Simulation summary

Cs₃Bi₄ (Immm) by r2SCAN+rVV10 -> density 5.90 g/cm^3, cohesive energy (E_coh) 2.22 eV/atom, DOS(E_F) 0.35 per eV per atom